Calculated properties

## S (space group P2_1/c, No. 14)
HSE06+D3 results
unit cell volume: 1009 Å³
number of atoms in the cell: 36